Simulation summary

1. Ba₄TiBi₄ [#218]: r2SCAN+rVV10 electrons per atom (filled shells, Bi 6p) 4.6, band centre from the valence band top (filled shells, Bi 6p) -1.09 eV
2. NaTlGeF6 [P312]: DFT-r2SCAN electrons per atom (filled shells, Tl 6s) 1.9, band centre from the valence band top (filled shells, Tl 6s) -1.22 eV, electrons per atom (filled shells, Tl 6p) 0.3, band centre from the valence band top (filled shells, Tl 6p) -3.07 eV, electrons per atom (filled shells, Ge 4s) 0.5, band centre from the valence band top (filled shells, Ge 4s) -7.53 eV
3. tetragonal copper nitroprusside (CuFe(NO)(CN)₅): DFT-r2SCAN electrons per atom (filled shells, Cu 3d) 9.2, band centre from the valence band top (filled shells, Cu 3d) -1.97 eV, electrons per atom (filled shells, Fe 3d) 6.6, band centre from the valence band top (filled shells, Fe 3d) -2.49 eV, electrons per atom (filled shells, C 2p) 2.5, band centre from the valence band top (filled shells, C 2p) -3.27 eV
4. K₃Ce₃InSe₈ [#166]: r2SCAN+rVV10 electrons per atom (filled shells, K 3p) 6.0, band centre from the Fermi level (filled shells, K 3p) -13.82 eV, electrons per atom (filled shells, Ce 5d) 1.9, electrons per atom (filled shells, Ce 4f) 1.2, electrons per atom (filled shells, In 5s) 1.0
5. ScMgGe2 [P4/mmm]: DFT-r2SCAN electrons per atom (filled shells, Sc 3d) 2.1, band centre from the Fermi level (filled shells, Sc 3d) -2.32 eV, electrons per atom (filled shells, Ge 4s) 1.6, band centre from the Fermi level (filled shells, Ge 4s) -8.62 eV, electrons per atom (filled shells, Ge 4p) 3.2, band centre from the Fermi level (filled shells, Ge 4p) -3.17 eV
6. Zn2MnTe3 [P3m1]: r2SCAN+rVV10 electrons per atom (filled shells, Zn 3d) 10, band centre from the valence band top (filled shells, Zn 3d) -6.97 eV, electrons per atom (filled shells, Mn 3d) 5.4, band centre from the valence band top (filled shells, Mn 3d) -3.07 eV, electrons per atom (filled shells, Te 5s) 1.9, band centre from the valence band top (filled shells, Te 5s) -11.14 eV
7. Rb3UPu2S6 [C2/m]: r2SCAN+rVV10 electrons per atom (filled shells, Pu 5f) 5.4, band centre from the valence band top (filled shells, Pu 5f) -1.08 eV, electrons per atom (filled shells, S 3p) 4.7, band centre from the valence band top (filled shells, S 3p) -3.50 eV
8. LiMn₂SbO₆ [#146]: r2SCAN+U electrons per atom (filled shells, O 2p) 5.1, band centre from the valence band top (filled shells, O 2p) -3.81 eV
9. K₃TlTh₂Se₆ [#12]: r2SCAN+rVV10 electrons per atom (filled shells, K 3p) 6.0, band centre from the valence band top (filled shells, K 3p) -13.78 eV, electrons per atom (filled shells, Tl 6s) 1.9, band centre from the valence band top (filled shells, Tl 6s) -4.02 eV, electrons per atom (filled shells, Tl 6p) 1.0, electrons per atom (filled shells, Th 6d) 2.3
10. Mg₁₄NiSn [#38]: DFT-r2SCAN electrons per atom (filled shells, Ni 3d) 9.1, band centre from the Fermi level (filled shells, Ni 3d) -1.29 eV, electrons per atom (filled shells, Sn 5s) 1.8, band centre from the Fermi level (filled shells, Sn 5s) -7.66 eV, electrons per atom (filled shells, Sn 5p) 4.1, band centre from the Fermi level (filled shells, Sn 5p) -3.13 eV
11. Ti₄Nb₄Rh [#139]: DFT-r2SCAN electrons per atom (filled shells, Ti 3d) 2.8, band centre from the Fermi level (filled shells, Ti 3d) -1.37 eV, electrons per atom (filled shells, Nb 4d) 4.4, band centre from the Fermi level (filled shells, Nb 4d) -1.65 eV, electrons per atom (filled shells, Rh 4d) 8.3, band centre from the Fermi level (filled shells, Rh 4d) -3.14 eV
12. Hg₂WO₄ [#15]: DFT-r2SCAN electrons per atom (filled shells, Hg 5d) 9.9, band centre from the valence band top (filled shells, Hg 5d) -5.47 eV, electrons per atom (filled shells, W 5d) 3.1, band centre from the valence band top (filled shells, W 5d) -4.56 eV, electrons per atom (filled shells, O 2p) 4.9, band centre from the valence band top (filled shells, O 2p) -3.10 eV